Calculated properties

formula	symmetry	system	method	result	expt.
CaNbO3	Pnma	-	HSE06	computed least direct gap 0.95 eV; density 4.91 g/cm³; energy above competing phases 89 meV/atom	-
BiGaO6Sr2	P2_1/c	-	r²SCAN	computed least direct gap 1.27 eV; computed band gap with spin-orbit coupling 1.24 eV	-
Ag5AuF8	I-4	-	HSE06	computed least direct gap 1.69 eV; computed band gap with spin-orbit coupling 1.74 eV; computed least direct gap with spin-orbit coupling 1.74 eV	-
AgMg5O6	C2/m	-	HSE06	computed least direct gap 2.17 eV	-
GaN	-	-	r²SCAN	computed least direct gap 2.35 eV	band gap = 3.4 eV (2H)
Na2S5	Pccn	no spin	HSE06	computed least direct gap 2.27 eV; density 1.90 g/cm³	Na2S5 (Pnma): density = 2.08 g/cm³
ZnTaNbO6	P42nm	-	HSE06	computed least direct gap 4.03 eV; computed band gap with spin-orbit coupling 4.03 eV; density 7.01 g/cm³; energy above competing phases 22 meV/atom	-
ZnGaSnSb3	Imm2	-	GW (G₀W₀@HSE06)	computed least direct gap 0.35 eV; quasiparticle weight at valence top 0.75; quasiparticle weight at conduction bottom 0.76	-
RbH2I3O9	P1	-	HSE06+D3	computed least direct gap 4.89 eV; density 4.67 g/cm³; energy above competing phases -11 meV/atom	-
Cr4SiSe8	F-43m	-	HSE06	computed least direct gap 0.76 eV	-
SbSBr	Pnma	on the r2SCAN+rVV10 structure	GLLB-SC	computed least direct gap 3.04 eV	optical gap = 2.22 eV (optical absorption)
Cu2MoO4	P4/nbm	-	r²SCAN	computed least direct gap 1.25 eV	-